Computed values

LDA run on SmPd2Bi (Fm-3m), compare: mixture (remark: 4f levels left out) finished: LDA-calculated energy gap = 0.00 eV